Ba2AuN (space group P63/mmc) was studied in r2SCAN, where its unit-cell volume (8 atoms) equals 226.4 Å³.

KAu2Tl (space group Fm-3m) was studied in PBE, where its unit-cell volume (16 atoms) equals 444.5 Å³.

Si2(CN2)N2 (space group Aea2) was studied in r2SCAN, where its unit-cell volume equals 369.3 Å³, its number of formula units Z equals 4 and its volume per atom equals 13.19 Å³.

Within HSE06, cobalt chromate (space group Cmcm) is found to have a unit-cell volume of 291.5 Å³ and a number of formula units Z of 4.

MoAl4 (space group Cm) was studied in r2SCAN, where its unit-cell volume (30 atoms) equals 473.7 Å³.

Within LAK, zinc tin nitride (space group Pmn21) is found to have a unit-cell volume of 112.8 Å³, a number of atoms in the cell of 8 and a volume per atom of 14.10 Å³.

Within PET-MAD-S 1.6 (machine-learned potential), SnPb2CdS4 (space group P4/mmm) is found to have a unit-cell volume (8 atoms) of 198.2 Å³ and a volume per atom of 24.77 Å³.

tin selenide (space group P63/mmc) was studied in rev-vdW-DF2, where its unit-cell volume equals 110.7 Å³ and its number of formula units Z equals 2.

Within PBE, BaCu2As2 (space group C2/m) is found to have a unit-cell volume (Z = 2) of 210.4 Å³.

BiInTe3 (space group R3m) was studied in rVV10, where its unit-cell volume (hexagonal axes) equals 515.0 Å³ and its number of formula units Z equals 3.

Within PBEsol, TlRbSn2O3 (space group R-3m) is found to have a unit-cell volume (hexagonal axes, 21 atoms) of 462.2 Å³ and a volume per atom of 22.01 Å³.

Within HSE06, Zr5NbC5 (space group C2/m) is found to have a unit-cell volume of 299.8 Å³ and a number of atoms in the cell of 22.

Within vdW-DF, InGaSSe2 (space group Cc) is found to have a unit-cell volume (Z = 4) of 583.6 Å³ and a volume per atom of 29.18 Å³.

Rb2CdHgSb2 (space group P-6m2) was studied in PBEsol, where its unit-cell volume equals 218.2 Å³, its number of formula units Z equals 1 and its volume per atom equals 36.37 Å³.

In3GaTe4 (space group Cm) was studied in PBE+D3(BJ), where its unit-cell volume equals 541.4 Å³ and its number of formula units Z equals 2.

La3Co4B4N3 (space group I4/mmm) was studied in r2SCAN, where its unit-cell volume equals 336.0 Å³, its number of formula units Z equals 2 and its volume per atom equals 12.00 Å³.

Within LDA, Zr2TiS3H3Br3 (space group Cm) is found to have a unit-cell volume (Z = 2) of 385.6 Å³.

Within HSE06, Ta4NbMo2 (space group Cmmm) is found to have a unit-cell volume (Z = 2) of 247.8 Å³.

NiCo2Al3 (space group P4/mmm) was studied in r2SCAN, where its unit-cell volume (Z = 1) equals 68.53 Å³.

Within HSE06+D3, MgGa2S4 (space group R-3m) is found to have a unit-cell volume (hexagonal axes, 21 atoms) of 419.6 Å³.

HfZrTi2Si4 (space group Pm) was studied in PBEsol, where its unit-cell volume equals 126.6 Å³ and its number of formula units Z equals 1.

cuprite (cuprous oxide) was studied in MACE-MPA-0 (machine-learned potential), where its unit-cell volume (Z = 2) equals 79.05 Å³.

Within PBEsol, titanium monosilicide (space group Cmmm) is found to have a unit-cell volume (4 atoms) of 56.59 Å³.

Sc2CoIn (space group P4/mmm) was studied in r2SCAN, where its unit-cell volume (Z = 1) equals 76.67 Å³ and its volume per atom equals 19.17 Å³.